## BiSb2Se5 in C2/m, monoclinic
r²SCAN+rVV10 results
formation energy per atom: -0.27 eV atom⁻¹

## potassium sodium telluride (KNa5Te3) in Cmcm, orthorhombic
r²SCAN+rVV10 results
hull distance: 48 meV/atom
cohesive energy Ec: 2.66 eV atom⁻¹
theoretical density: 3.04 g/cc
E_form (SOC): -1.084 eV atom⁻¹

## BeCN2 in I-42d, -0.75% biaxial strain in the (001) plane
HSE06+BSE results
binding energy E_bind of the lowest momentum-direct exciton: 1.037 eV
energy of the first bright exciton: 5.022 eV
refractive index at 589 nm including excitonic effects: 1.989

## ordered Sr0.5Ca0.5ZrN2 in P4mm, tetragonal
r²SCAN0 results
computed Eg (direct): 3.471 eV

## antiferroelectric lead magnesium tungstate, temperature: 300
Boltzmann equation in r²SCAN results
avg. lattice thermal conductivity (LTC) at 300 K with the r2SCAN meta-GGA: 1.17 W/m·K
κ_lat along the lowest-conductivity axis (T = 300 K, BTE, r²SCAN): 0.89 W/m·K
κL,max/κL,min at 300 K (r2SCAN, BTE): 1.67
r2SCAN BTE mode-averaged phonon linewidth normalized by frequency at 300 K: 6.70 %
Wigner coherence term as a fraction of the total lattice thermal conductivity at 300 K (r2SCAN, Boltzmann transport): 45.00 %

## alpha-quartz silica
GW (G₀W₀@r²SCAN) results
computed band-gap energy: 9.75 eV
measured: band gap = 9.0 eV (quartz, approximate)

## chromium silicide (Cr5Si3) in I4/mcm, tetragonal
r²SCAN results
interband ε2 at 0.5 eV: 37
interband ε2 at 0.75 eV: 39
interband ε2 at 1 eV: 38
interband ε2 at 1.25 eV: 33
interband ε2 at 1.5 eV: 32
interband ε2 at 2 eV: 24

## beta-ferrous sulfate, substitutional gallium on the iron site (Ga_Fe), on 1 of 8 sublattice sites
PBEsol0 results
computed ε(lowest unoccupied) − ε(highest occupied): 0.703 eV
total spin moment ms of the cell: 27 μB
largest single-site spin moment (m_max): 3.609 μB

## Ba-Pd-Ga-Al compound BaPd2Ga2Al in Cmcm, orthorhombic
r²SCAN results
second-order elastic constant C44: 48.5 GPa
second-order elastic constant C55: 30.4 GPa
second-order elastic constant C66: 40.3 GPa

## Cu-Zn-Bi compound CuZnBi in F-43m, cubic
M06-SX results
computed band-gap energy: 0.00 eV

## lithium cadmium aluminum oxide (LiCd2AlO4) in I-42m, tetragonal
r²SCAN results
computed Eg (direct): 1.924 eV

## Nd-Cr-Al compound NdCr4Al8 in I4/mmm, tetragonal, (110) surface plane, terminated by 2 Al, with 2 Al and NdCr2 beneath
r²SCAN results
workfunction: 4.49 eV

## Pd-Ag-Au compound Pd4AgAu4 in I4/mmm, tetragonal
r²SCAN results
modulus of rigidity: 40.2 GPa
Young's modulus of elasticity: 111 GPa
Poisson's ratio ν: 0.39
theoretical density: 15 g/cc
hydrostatic bulk modulus: 162 GPa
universal elastic anisotropy index: 1.4

## barium lead oxide (Ba2Pb3O8) in C2/m, monoclinic
HSE results
computed direct band gap: 2.72 eV
computed band gap including spin-orbit coupling: 2.48 eV
computed minimum direct band gap with spin-orbit coupling: 2.72 eV

## zinc indium rhodium oxide (ZnInRhO4) in Imma, orthorhombic, calculated at 300 K
r²SCAN results
κph ∥ a: 25 W/m·K
κL along b: 20 W/m·K
lattice part of the thermal conductivity along c: 20 W/m·K

## Li2Fe4O3F8 in P-1, triclinic
HSE results
computed band-gap energy: 3.71 eV